La2SnS5 [No. 55], at 300 K by r²SCAN => median speed of the phonons responsible for heat conduction along the hardest heat-flow direction 1.5 km s⁻¹, median lifetime of phonons carrying heat along the worst-conducting direction 5.8 ps
P2Se [P21/m], at 600 K by r²SCAN+rVV10 => median group speed of heat-carrying modes in the direction of best heat conduction 2.4 km s⁻¹, median lifetime of the phonons responsible for heat conduction along the easiest heat-flow direction 4.8 ps
Fr2Ti2O5 [No. 12], at 300 K by r²SCAN+U => median speed of the phonons responsible for heat conduction along the hardest heat-flow direction 1.3 km s⁻¹, median lifetime of phonons carrying heat along the worst-conducting direction 14 ps
AlSiAsS [P3m1], at 300 K by r²SCAN+rVV10 => median group speed of heat-carrying modes in the direction of best heat conduction 2.8 km s⁻¹, median lifetime of the phonons responsible for heat conduction along the easiest heat-flow direction 45 ps
Y2CuP2O [No. 12], at 300 K by r²SCAN => median speed of the phonons responsible for heat conduction along the hardest heat-flow direction 2.0 km s⁻¹, median lifetime of phonons carrying heat along the worst-conducting direction 14 ps
Ba3Al2N4 [No. 52], at 600 K by r²SCAN => median group speed of heat-carrying modes in the direction of best heat conduction 2.9 km s⁻¹, median lifetime of the phonons responsible for heat conduction along the easiest heat-flow direction 0.58 ps
In5P3S3 [No. 25], at 300 K by r²SCAN+rVV10 => median speed of the phonons responsible for heat conduction along the hardest heat-flow direction 1.4 km s⁻¹, median lifetime of phonons carrying heat along the worst-conducting direction 36 ps
Sr2Cu2ZrS5 [No. 12], at 300 K by r²SCAN => median group speed of heat-carrying modes in the direction of best heat conduction 1.9 km s⁻¹, median lifetime of the phonons responsible for heat conduction along the easiest heat-flow direction 3.9 ps